Calculations on Y2WMoSi2C (Cm) (+2% uniaxial strain along [001], other dimensions held) with DFT-HSE06 yield an electronic density of states near the Fermi level (within about 0.2 eV) of 0.154 states/eV per atom. With r²SCAN with HSE06 band edges, we obtain for a Bi/Si(111) Schottky junction a barrier height Φ$_{Bn}$ of 0.63 eV and a barrier height Φ$_{Bp}$ of 0.49 eV. Calculations on N on As's site in BaAs2 (Pc) (site 2a at 0.9 0.35 0.71, in the growth that favours it most) with r²SCAN+rVV10 with HSE06 band edges yield a defect formation energy E^f for a mid-gap Fermi level of 1.97 eV. With DFT-r2SCAN, we obtain for intermetallic Hf$_{5}$Ru$_{6}$Sn (Immm, orthorhombic) a CIELAB lightness of 75, a CIELAB red-green coordinate a* of 0.00, a b* (CIELAB color) of 2 and a C* of 2. Calculations on BaTeSe$_{2}$ (Pm, monoclinic) with DFT-HSE06 yield a calculated band gap including spin-orbit coupling of 0.00 eV. Calculations on hole-type charge carriers in Al$_{2}$SiTe (I$\bar{4}$2d, tetragonal) with HSE06 with spin–orbit coupling yield a Seebeck coefficient (1e+18 cm⁻³ doping, 600 K) of 590 μV K⁻¹, a Seebeck coefficient (1e+19 cm⁻³ doping, 600 K) of 395 μV K⁻¹, a Seebeck coefficient (1e+20 cm⁻³ doping, 600 K) of 220 μV K⁻¹ and a Seebeck coefficient (1e+21 cm⁻³ doping, 600 K) of 90 μV K⁻¹. Calculations on Ba$_{3}$Y$_{2}$O$_{5}$Cl$_{2}$ (I4/mmm, tetragonal) with DFT-r2SCAN yield a mean Bader basin volume V$_{Bader}$ of Ba of 25.3 Å^3, a mean Bader basin volume V$_{Bader}$ of Y of 12.4 Å^3, a mean Bader basin volume V$_{Bader}$ of O of 16.1 Å^3 and a mean Bader basin volume V$_{Bader}$ of Cl of 31.2 Å^3. Calculations on magnesium nickel oxide (Mg$_{2}$Ni$_{3}$O$_{8}$) (C2/m, monoclinic) with r²SCAN+U yield a DOS effective mass m$_{d}$* of the conduction band of 4.9 mₑ, a conduction band effective density of states N$_{c}$ at room temperature of 2.7e+20 cm⁻³, an energy separation between the two lowest conduction bands of 0.16 eV, an effective mass of holes of 8.5 mₑ, a hole density-of-states effective mass of 10 mₑ and a VB effective density of states at room temperature of 8e+20 cm⁻³. Calculations on C$_{9}$H$_{13}$NOS$_{2}$ (P2$_{1}$/m, monoclinic) with r²SCAN+rVV10 yield a V$_{zz}$(O) of -15.4 ×10²¹ V/m², an electric field gradient asymmetry η at the oxygen nucleus of 0.06, an O quadrupolar coupling constant C$_{Q}$ (absolute value) of 9.56 MHz, a highest nuclear quadrupole resonance frequency of oxygen of 2.87 MHz, a V$_{zz}$(N) of -5.76 ×10²¹ V/m² and an electric field gradient asymmetry η at the nitrogen nucleus of 0.20. Calculations on Li$_{2}$In$_{2}$STe$_{3}$ (C2, monoclinic) with DFT-PBEsol yield a CBM effective mass of 0.20 mₑ. With DFT-r2SCAN, we obtain for Chevrel-phase lanthanum molybdenum sulfide an rms thermal displacement of La atoms parallel to c at 298 K of 0.068 angstrom, an rms thermal displacement of La atoms normal to the c axis at 298 K of 0.129 angstrom, an rms thermal displacement of Mo atoms parallel to c at 298 K of 0.062 angstrom, an rms thermal displacement of Mo atoms normal to the c axis at 298 K of 0.066 angstrom, an rms thermal displacement of S atoms parallel to c at 298 K of 0.078 angstrom and an rms thermal displacement of S atoms normal to the c axis at 298 K of 0.082 angstrom. With r²SCAN with spin–orbit coupling, we obtain for Ca$_{2}$Sb$_{2}$O$_{2}$Se$_{3}$ (C2/m, monoclinic) (remark: The undoped crystal's own electrons and holes change the coefficient by 10 μV/K or more up to 10¹⁸ per cm³ at 600 K and up to 10¹⁹ at 900 K, and the second set's often at heavier doping and lower temperature too. Those values hang on the gap, and on giving electrons and holes the same relaxation time. r2SCAN usually makes a gap too narrow. HSE06 gives these bands a gap of 0.63 eV) an intrinsic S at room temperature of 48 μV K⁻¹, an intrinsic S at 600 K of 1 μV K⁻¹ and an intrinsic S at 900 K of -11 μV K⁻¹. Calculations on the Ga0.5In0.5P–Ga0.5Al0.5As heterointerface, pseudomorphic on Ga0.5In0.5P(001) with HSE06 with spin–orbit coupling yield an electron barrier from the first layer into the second layer of 0.207 eV, a hole barrier from the first layer into the second layer of -0.190 eV, a calculated band gap of the first layer of 1.936 eV and a calculated band gap of the second layer of 1.953 eV. With DFT (LDA), we obtain for intermetallic MnCoNi$_{10}$ (C2/m, monoclinic) (remark: doubtful: it includes the strain energy of another functional's geometry) a ΔH$_{f}$ of 0.0 eV per atom. Calculations on ScIr5Al4 (P4/mmm) with DFT-r2SCAN yield a N(E$_{F}$) of 0.30 per eV per atom. Calculations on barium mercury tin telluride (BaHgSnTe$_{4}$) (Ama2, orthorhombic) (spin-paired calculation) with r²SCAN+rVV10 yield a calculated energy gap of 0.5 eV. With DFT-r2SCAN, we obtain for CaIrZn4 (Pmma) a plasma frequency ω$_{p}$ of 3.85 eV, a root-mean-square Fermi velocity of 5.40 ×10⁵ m/s, an electrical resistivity times electron MFP of 19.0 ×10⁻¹⁶ Ω m², a minimum plasma frequency of 3.04 eV, a largest principal value of ω$_{p}$ of 4.88 eV and a resistivity scaling figure of merit ρλ for the best axis of 11.8 ×10⁻¹⁶ Ω m². Calculations on niobium gallium germanide (NbGaGe) (Cmcm, orthorhombic) with DFT-r2SCAN yield an interband part of Im ε(ω) at a photon energy of 3 eV of 19 and an interband part of Im ε(ω) at a photon energy of 5 eV of 18. With DFT-r2SCAN, we obtain for thulium manganese germanide (TmMnGe) (P$\bar{6}$2m, hexagonal) a N(E$_{F}$) of 0.71 per eV per atom. Calculations on Sb-121 Mossbauer data on scandium nickel antimonide (ScNi$_{2}$Sb$_{2}$) (P4/nmm, tetragonal) with DFT-r2SCAN yield a mean IS (vs. InSb) of 1.38 mm/s. With r²SCAN+rVV10, we obtain for a-Sr$_{0.4}$Al$_{0.3}$Si$_{0.3}$O$_{1.45}$ (remark: a learned potential made the glass; this method failed its lab check; its conductivities tend to be low) a k$_{AF}$ (T = 300 K) of 0.662 W/m-K and a thermal diffusivity at room temperature of 0.334 mm²/s. Calculations on a substitutional Sb impurity at the P site (Sb$_\text{P}$) (site 3 of 3) in In$_{7}$NP$_{6}$ (Cm, monoclinic) (1/12 substitution) with DFT-HSE06 (remark: doubtful: it includes the strain energy of another functional's geometry) yield a substitutional energy of 0.7 eV. Calculations on chalcopyrite BeSiAs$_{2}$ with GW (G0W0 from r²SCAN) yield a calculated energy gap of 1.9 eV. Calculations on the (1 0 1) facet of yttrium iron boride (YFeB$_{2}$) (Pnma, orthorhombic) with DFT-r2SCAN yield a surface energy σ of 1.6 J/m^2.